crystal, symmetry, theory, refractive indices for light polarised (at θ = 2° from z and φ = 0° from x), refractive indices for light polarised (along b), refractive indices for light polarised (at θ = 88° from z and φ = 180° from x)
monoclinic Al7 N8 Y1, "Cm, No. 8", DFT (r2SCAN), 2.142, 2.144, 2.165